Simulation summary

When HoNi4Au (F-43m, no. 216) is calculated with r2SCAN, the ħω_p (intraband, unscreened) is 3.27 eV, the localised surface plasmon Q factor (−ε_1/ε_2) for 633 nm light is 0.41, the absorptance averaged over the solar spectrum in the opaque limit is 36 %, the daylight transmittance of a 10 nm film is 22 % and the average interband ε₂ between 800 and 2500 nm is 48.
We ran r2SCAN on Sc2Nb3Si4 (P21/c, no. 14) and found that its ħω_p (intraband, unscreened) is 2.48 eV, its smallest principal value of unscreened ħω_p is 2.31 eV, its lowest volume plasmon energy E_p is 18.39 eV, its absorptance averaged over the solar spectrum in the opaque limit is 47 %, its daylight transmittance of a 10 nm film is 25 % and its width of the energy range where the principal components of Re ε differ in sign is 0.00 eV.
We ran r2SCAN on Ti3Mn2Fe (P4/mmm) and found that its ħω_p (intraband, unscreened) is 4.60 eV, its smallest principal value of unscreened ħω_p is 4.16 eV, its lowest volume plasmon energy E_p is 9.89 eV, its absorptance averaged over the solar spectrum in the opaque limit is 43 %, its daylight transmittance of a 10 nm film is 26 % and its width of the energy range where the principal components of Re ε differ in sign is 0.00 eV.
When Y3Ni2Sn4 (C2/m, no. 12) is calculated with r2SCAN, the ħω_p (intraband, unscreened) is 2.60 eV, the smallest principal value of unscreened ħω_p is 2.19 eV, the lowest volume plasmon energy E_p is 13.83 eV, the absorptance averaged over the solar spectrum in the opaque limit is 49 %, the daylight transmittance of a 10 nm film is 35 % and the width of the energy range where the principal components of Re ε differ in sign is 0.00 eV.
We ran r2SCAN on Ti3InAl2 (P4/mmm, no. 123) and found that its ħω_p (intraband, unscreened) is 4.24 eV, its smallest principal value of unscreened ħω_p is 2.41 eV, its lowest volume plasmon energy E_p is 15.71 eV, its absorptance averaged over the solar spectrum in the opaque limit is 45 %, its daylight transmittance of a 10 nm film is 27 % and its width of the energy range where the principal components of Re ε differ in sign is 0.00 eV.
When BaRh6Bi4 (P-6m2, no. 187) is calculated with r2SCAN, the ħω_p (intraband, unscreened) is 2.78 eV, the smallest principal value of unscreened ħω_p is 2.64 eV, the lowest volume plasmon energy E_p is 13.55 eV, the absorptance averaged over the solar spectrum in the opaque limit is 45 %, the daylight transmittance of a 10 nm film is 23 % and the width of the energy range where the principal components of Re ε differ in sign is 0.00 eV.
We ran r2SCAN on BiOTeSe2 (P4/nmm, no. 129) and found that its ħω_p (intraband, unscreened) is 5.94 eV, its smallest principal value of unscreened ħω_p is 0.19 eV, its lowest volume plasmon energy E_p is 7.03 eV, its absorptance averaged over the solar spectrum in the opaque limit is 41 % and its width of the energy range where the principal components of Re ε differ in sign is 1.05 eV.
When PtCuAl (Fdd2, no. 43) is calculated with r2SCAN, the ħω_p (intraband, unscreened) is 4.79 eV, the smallest principal value of unscreened ħω_p is 3.19 eV, the lowest volume plasmon energy E_p is 18.74 eV, the localised surface plasmon Q factor (−ε_1/ε_2) for 633 nm light is 0.21, the absorptance averaged over the solar spectrum in the opaque limit is 42 % and the daylight transmittance of a 10 nm film is 27 %.
We ran r2SCAN on ZrPtAgIn (F-43m, no. 216) and found that its ħω_p (intraband, unscreened) is 3.11 eV, its lowest volume plasmon energy E_p is 12.70 eV, its interband threshold energy E_ib is 0.77 eV, its absorptance averaged over the solar spectrum in the opaque limit is 48 %, its daylight transmittance of a 10 nm film is 28 % and its average interband ε₂ between 800 and 2500 nm is 21.
We ran r2SCAN on Ca3Ir (Pnma, no. 62) and found that its ħω_p (intraband, unscreened) is 2.42 eV, its smallest principal value of unscreened ħω_p is 2.24 eV, its lowest volume plasmon energy E_p is 8.71 eV, its localised surface plasmon Q factor (−ε_1/ε_2) for 633 nm light is 0.19, its absorptance averaged over the solar spectrum in the opaque limit is 47 % and its daylight transmittance of a 10 nm film is 36 %.
When PdZn3 (Pmmn) is calculated with r2SCAN, the ħω_p (intraband, unscreened) is 7.56 eV, the smallest principal value of unscreened ħω_p is 6.58 eV, the lowest volume plasmon energy E_p is 12.16 eV, the localised surface plasmon Q factor (−ε_1/ε_2) for 633 nm light is 1.2, the absorptance averaged over the solar spectrum in the opaque limit is 27 % and the daylight transmittance of a 10 nm film is 38 %.
When Ca2NiZn (R3m, no. 160) is calculated with r2SCAN+rVV10, the ħω_p (intraband, unscreened) is 4.49 eV, the smallest principal value of unscreened ħω_p is 4.36 eV, the lowest volume plasmon energy E_p is 4.87 eV, the width Δ(ħω) of the transparency band above the plasmon is 0.00 eV, the localised surface plasmon Q factor (−ε_1/ε_2) for 633 nm light is 0.82 and the absorptance averaged over the solar spectrum in the opaque limit is 32 %.
We ran r2SCAN+U on TiSnNbO6 (P-31c, no. 163) and found that its ħω_p (intraband, unscreened) is 2.66 eV, its smallest principal value of unscreened ħω_p is 2.46 eV, its lowest volume plasmon energy E_p is 1.47 eV, its width Δ(ħω) of the transparency band above the plasmon is 0.00 eV, its absorptance averaged over the solar spectrum in the opaque limit is 73 % and its daylight transmittance of a 10 nm film is 88 %.
We ran r2SCAN on V4Zn (I4/mmm, no. 139) and found that its ħω_p (intraband, unscreened) is 3.52 eV, its lowest volume plasmon energy E_p is 16.49 eV, its absorptance averaged over the solar spectrum in the opaque limit is 40 %, its daylight transmittance of a 10 nm film is 20 % and its average interband ε₂ between 800 and 2500 nm is 43.
When CsCl-type HfCo is calculated with r2SCAN, the ħω_p (intraband, unscreened) is 4.71 eV, the lowest volume plasmon energy E_p is 16.15 eV, the absorptance averaged over the solar spectrum in the opaque limit is 51 %, the daylight transmittance of a 10 nm film is 29 % and the average interband ε₂ between 800 and 2500 nm is 18.
We ran r2SCAN on NiRhSn (P4/nmm, no. 129) and found that its ħω_p (intraband, unscreened) is 4.29 eV, its smallest principal value of unscreened ħω_p is 4.19 eV, its lowest volume plasmon energy E_p is 15.85 eV, its localised surface plasmon Q factor (−ε_1/ε_2) for 633 nm light is 0.03, its absorptance averaged over the solar spectrum in the opaque limit is 44 % and its daylight transmittance of a 10 nm film is 25 %.